Computed values

C13H19Cl2NO [P-1] by HSE06 hybrid DFT -> calculated minimum direct band gap 3.94 eV, calculated SOC-corrected band gap 3.86 eV
Pd-Tl compound PdTl [P6_3/mmc], (10-10) face by r2SCAN meta-GGA -> surface energy σ 0.69 J/m²
Tl2Au2UTe4 (thallium gold uranium telluride) [C2/m] by r2SCAN+rVV10 -> average Bader volume per Tl atom 30.8 Å3, average Bader volume per Au atom 23.8 Å3, average Bader volume per U atom 22.1 Å3, average Bader volume per Te atom 35.2 Å3
In3MoO7 [P21] by r2SCAN+U and HSE06 (remark: signs depend on the cell's orientation) -> piezoelectric coefficient d14 -0.5 pC/N, piezoelectric coefficient d16 8.1 pC/N, piezoelectric coefficient d21 -11.4 pC/N, piezoelectric coefficient d22 13.0 pC/N, piezoelectric coefficient d23 9.6 pC/N, piezoelectric coefficient d25 -3.7 pC/N
Ba2AlGe (barium aluminum germanide) [P2_1/m] by r2SCAN meta-GGA -> G-modulus 18.1 GPa, Young's modulus of elasticity 44.7 GPa, Poisson's ratio (μ) 0.23, theoretical density 4.40 g/cm3, bulk modulus under hydrostatic loading 27.6 GPa, AU 0.71
RbInCrCl6 [C2] by r2SCAN+U+rVV10 -> electric field gradient Vzz at Rb -2.85 ×10²¹ V/m², asymmetry parameter of the electric field gradient at Rb 0.02, Rb quadrupolar coupling magnitude 9.19 MHz, highest zero-field quadrupole resonance frequency of the Rb nuclei 4.60 MHz, electric field gradient Vzz at In 4.02 ×10²¹ V/m², asymmetry parameter of the electric field gradient at In 0.81
monoclinic Ta6S by r2SCAN meta-GGA -> Drude plasma frequency 1.48 eV, rms electron group velocity at EF 1.60 ×10⁵ m/s, ρ0λ product 38.8 ×10⁻¹⁶ Ω m², plasma frequency along the direction where it is lowest 1.35 eV, ωp,max 1.59 eV, resistivity × MFP along the best axis 35.6 ×10⁻¹⁶ Ω m²
Li3TaO4(001) [C2/c] covered by CuAlTe2(001) [I-42d] by r2SCAN+rVV10 with HSE06 band edges -> valence-band edge of CuAlTe2 above that of Li3TaO4 1.59 eV, conduction-band edge of CuAlTe2 above that of Li3TaO4 -2.46 eV
Cu-Ag compound Cu5Ag4 [I4/mmm] by r2SCAN meta-GGA -> avg. Im ε_inter for λ from 800 to 2500 nm 5.6
Hf(0001)/Ti2N(101) interface by r2SCAN+rVV10 -> ideal work of separation (W_sep) 3.95 J/m², work of adhesion (limited to the metal's work of cohesion) 3.95 J/m², interfacial spacing d 1.65 angstrom
corundum-type lutetium(III) sulfide by r2SCAN meta-GGA -> one-dimensional rms displacement of Lu atoms at 0 K 0.034 angstrom, one-dimensional rms displacement of S atoms at 0 K 0.051 angstrom
InAlS2 (indium aluminum sulfide) [R-3m] by RPA@r2SCAN -> E_f -1.02 eV atom⁻¹